{"formula": "GaN (gallium nitride)", "case": "Znᵢ migration, +2 charge state", "xc": "RPA+ on r2SCAN's orbitals", "remark": "this method missed its lab check", "migration barrier in the (0 0 1) plane [eV]": 1.23}
{"formula": "Al₂O₃ (aluminum oxide)", "case": "Hᵢ migration, corundum, +1 charge state", "xc": "RPA+ on r2SCAN's orbitals", "remark": "this method missed its lab check", "migration energy Em for 3D transport [eV]": 0.90}